Computed values

crystal & symmetry & method & remark & result \\
\hline
B₆P₃BiSb₂ & P3m1 & DFT-PBEsol & - & cell volume 180.3 Å³; number of formula units Z 1 \\
CdZrO3 & R-3 & DFT-HSE06 & - & unit cell volume (hexagonal axes) 397.8 Å³; number of formula units Z 6 \\
Sb4As2S3 & C2/m & DFT-PBEsol & - & cell volume V 447.1 Å³; number of formula units Z 2 \\
NbNi & P4/nmm & DFT-PBEsol & - & volume of the conventional unit cell (Z = 2) 56.49 Å³ \\
In₂PAs & P-4m2 & GFN1-xTB (tight binding) & - & cell volume V (4 atoms) 109.0 Å³; volume per atom 27.24 Å³ \\
Hf₃Te₂ & I4/mmm & rVV10 & - & unit cell volume (10 atoms) 256.3 Å³ \\
Sr₂GaIrO₆ & C2/m & DFT-r2SCAN & - & unit cell volume (20 atoms) 238.4 Å³ \\
Ba₂HfPbO₆ & P4/mmm & SevenNet-l3i5 (machine-learned potential) & - & unit cell volume 156.3 Å³; number of atoms in the cell 10 \\
KCd₂InSe₄ & I-42m & r²SCAN+D3(BJ)-ATM & doubtful: it relaxed to a cell whose proportions differ from the given one's by over 8% & unit-cell volume 472.5 Å³; number of atoms in the cell 16 \\
Pb₂MgSeTe₂ & P-3m1 & PET-OMat-S (machine-learned potential) & - & cell volume V (Z = 1) 183.8 Å³ \\
L12 ScAl₃ & Pm-3m & DFT-r2SCAN & - & cell volume V 68.40 Å³; number of atoms in the cell 4 \\
CaInFeF₆ & P3m1 & DFT-HSE06 & - & cell volume V 136.1 Å³; number of atoms in the cell 9 \\
HfVS4 & C2/m & PBE+D3(BJ) & - & cell volume (12 atoms) 228.2 Å³ \\
WMo₂Al & P4₂/mmc & DFT-r2SCAN & - & unit-cell volume (8 atoms) 121.6 Å³ \\
Ta₂₈Sb₅Se₄ & P-42m & DFT-r2SCAN & - & unit cell volume (37 atoms) 762.2 Å³ \\
MgBeC & P4/nmm & r²SCAN+rVV10 & - & conventional cell volume 54.18 Å³; number of atoms in the cell 6 \\
Ca2CuIn & P63/m & DFT-r2SCAN & - & unit cell volume (Z = 6) 678.7 Å³; volume per atom 28.28 Å³ \\
Mg2AgAlS4 & Fmm2 & PET-MAD-S 1.6 (machine-learned potential) & - & unit cell volume (32 atoms) 704.2 Å³ \\
SrGa2S4 & Fddd & rev-vdW-DF2 & - & unit cell volume 5251 Å³; number of atoms in the cell 224 \\
ZrPb₄Ge₅ & I-4 & PET-OMat-S (machine-learned potential) & - & volume of the unit cell 656.5 Å³; number of atoms in the cell 20; volume per atom 32.82 Å³ \\
Cu₂ZnSiSe₂S₂ & Pc & DFT-HSE06 & - & unit-cell volume (Z = 2) 318.9 Å³ \\
La₃Pt₄Ga₂ & C2/m & DFT-r2SCAN & - & conventional cell volume (18 atoms) 401.4 Å³ \\
Ti₃Te₄ & R-3 & DFT-r2SCAN & - & cell volume (hexagonal axes) 1209 Å³; number of formula units Z 6 \\
Fe₂NiNO & I4mm & DFT-PBE & - & cell volume 102.3 Å³; number of formula units Z 2; volume per atom 10.23 Å³ \\
Li₂PbSiO₄ & P3₁21 & MACE-MPA-0 (machine-learned potential) & - & volume of the conventional unit cell 291.5 Å³; number of atoms in the cell 24 \\
Ca2PbBr6 & C2/m & DFT (LDA) & - & volume of the unit cell 557.2 Å³; number of atoms in the cell 18 \\
Cu₃InTiSe₄ & P-43m & MACE-MPA-0 (machine-learned potential) & - & volume of the conventional unit cell 226.8 Å³; number of atoms in the cell 9 \\
RaTiO₃ & Pm-3m & DFT-PBEsol & - & volume of the conventional unit cell (5 atoms) 65.16 Å³ \\
C₁₂H₁₄O₄S & P2₁ & r²SCAN+rVV10 & - & unit cell volume 574.1 Å³; number of atoms in the cell 62 \\
RbCdSb & P6₃/mmc & DFT-HSE06 & - & conventional cell volume (Z = 2) 227.9 Å³ \\
InCu3O2 & Pmma & optB88-vdW & - & volume of the unit cell (Z = 2) 192.2 Å³ \\
Cs₂Au₂ZnHgTe₄ & C222 & DFT-r2SCAN & - & unit cell volume 736.3 Å³; number of formula units Z 2 \\